crystal & space group & system & method & 50% thermal conductivity accumulation frequency [cm⁻¹] & 90% thermal conductivity accumulation frequency [cm⁻¹] \\
\hline
BaMgSn & Pnma & at 600 K & r²SCAN & 41 & 77 \\
monoclinic MgSn(PO$_4$)$_2$ & C2/m & 300 K & r²SCAN & 81 & 228 \\
triclinic MgAl$_2$Te$_2$Se$_2$ & P1 & 600 K & r2SCAN+rVV10 & 37 & 89 \\
AlPS4 & I222 & at 600 K & r2SCAN+rVV10 & 165 & 313 \\